First-principles data

SevenNet-0 (machine-learned potential) predicts that Mo3Nb3Ge2Si in #189 has a volume of the conventional unit cell of 145.8 Å³ and a number of atoms in the cell of 9.
PET-OMAD-S (machine-learned potential) gives Cd2SSe in #156 a volume of the conventional unit cell of 105.6 Å³ and a number of formula units Z of 1.
DFT-PBE predicts that Li2CaPb in Fm-3m has a volume of the conventional unit cell (16 atoms) of 350.1 Å³.
DFT-r2SCAN gives α-alane (aluminium hydride) a volume of the conventional unit cell (hexagonal axes) of 200.2 Å³ and a number of atoms in the cell of 24.
PET-OMAD-S (machine-learned potential) predicts that Pb6SSe3Te2 in #12 has a volume of the conventional unit cell (24 atoms) of 711.5 Å³ and a volume per atom of 29.64 Å³.
SevenNet-l3i5 (machine-learned potential) predicts that ZrNbAl6 in C2/m has a volume of the conventional unit cell (Z = 2) of 269.0 Å³.
BEEF-vdW gives Bi2Mg2Sr in #164 a volume of the conventional unit cell (5 atoms) of 167.3 Å³ and a volume per atom of 33.47 Å³.
DFT-PBEsol predicts that Ir2CoHfSi4 in #6 has a volume of the conventional unit cell of 113.7 Å³ and a number of atoms in the cell of 8.
DFT-PBEsol gives Ag2HgSnSSe3 in Cm a volume of the conventional unit cell of 423.4 Å³ and a number of atoms in the cell of 16.
PBEsol+D3 predicts that La2Al2SiGeO10 in C2 has a volume of the conventional unit cell of 370.2 Å³ and a number of atoms in the cell of 32.
DFT-r2SCAN gives Pr2CdSn4 in Pnma a volume of the conventional unit cell (28 atoms) of 786.2 Å³ and a volume per atom of 28.08 Å³.
DFT-r2SCAN predicts that Hf2Pd3CuAl2 in P3m1 has a volume of the conventional unit cell (8 atoms) of 131.4 Å³.
DFT-r2SCAN predicts that AlCo4Fe in #12 has a volume of the conventional unit cell (Z = 2) of 137.0 Å³ and a volume per atom of 11.42 Å³.
DFT-PBEsol predicts that Sn4PdAu in #119 has a volume of the conventional unit cell of 271.6 Å³ and a number of formula units Z of 2.
r2SCAN+D3(BJ) gives Ti3SSe3Te2 in #156 a volume of the conventional unit cell of 207.9 Å³ and a number of atoms in the cell of 9.
DFT-PBEsol predicts that ZnCdS2 in #115 has a volume of the conventional unit cell of 87.48 Å³ and a number of formula units Z of 1.
MACE-MPA-0+D3(BJ) (machine-learned potential) gives tetragonal barium titanium oxide a volume of the conventional unit cell (Z = 1) of 65.19 Å³.
r2SCAN+rVV10 predicts that Pr9Sb5O5 in #85 has a volume of the conventional unit cell (38 atoms) of 979.6 Å³.
r2SCAN+rVV10 predicts that Zr2NaAsTe2 in #166 has a volume of the conventional unit cell (hexagonal axes) of 448.2 Å³ and a number of atoms in the cell of 18.
DFT-HSE06 predicts that Y3LaO in #123 has a volume of the conventional unit cell of 128.6 Å³ and a number of atoms in the cell of 5.
DFT-r2SCAN gives defect chalcopyrite CdGa2Se4 in I-4 a volume of the conventional unit cell (14 atoms) of 365.4 Å³ and a volume per atom of 26.10 Å³.
DFT-HSE06 gives Al4Se3S2 in #12 a volume of the conventional unit cell (Z = 2) of 351.2 Å³.
DFT-r2SCAN gives Bi2Ba2O5 in #46 a volume of the conventional unit cell (Z = 4) of 709.6 Å³.
DFT-r2SCAN gives GaRh4V3 in #4 a volume of the conventional unit cell of 217.6 Å³ and a number of formula units Z of 2.